Simulation summary

- La2Hf2O7 (LHO) (C2/m): PBEsol Debye temperature from elastic constants 254.6 K
- KAlS2 (I-4m2): PBEsol Debye temperature from elastic constants 367.2 K
- intermetallic Pd8NiPt3 (P1): SevenNet-l3i5 (machine-learned potential) Debye temperature from elastic constants 264.6 K
- Mg2Cd2S3Se (R-3m): SevenNet-0 (machine-learned potential) Debye temperature from elastic constants 295.4 K
- intermetallic Ba2SrSc (P4mm): optB88-vdW Debye temperature from elastic constants 143.7 K
- strontium cobalt phosphide (SrCo5P2) (Immm): r2SCAN Debye temperature from elastic constants 499.3 K
- TiTa (Pmmn): HSE06 Debye temperature from elastic constants 301.8 K
- Cu2Sc2Sr3O5Se2 (I4/mmm): PBEsol Debye temperature from elastic constants 342.2 K
- CuInTe2 (Pmn21): PET-MAD-S 1.6 (machine-learned potential) Debye temperature from elastic constants 181.0 K; vs measured: CuInTe2 (chalcopyrite, I-42d): Debye temperature 195 K (calorimetric, 0 K value, low-temperature specific heat)
- PbB2SiO6 (R-3): PBEsol Debye temperature from elastic constants 520.2 K
- hafnium vanadium tungsten silicide (HfVWSi6) (Fmm2): PBEsol Debye temperature from elastic constants 575.0 K